When rhombohedral NaSr3OsO6 (#167) is calculated with DFT-r2SCAN, the closest Os–O contact distance is 1.98 Å, the closest Na–O contact distance is 2.37 Å and the closest Sr–O contact distance is 2.53 Å.
When monoclinic ordered Ge0.3125Si0.6875 (#8) is calculated with DFT-r2SCAN, the shortest Si–Si bond length is 2.35 Å and the closest Ge–Si contact distance is 2.39 Å.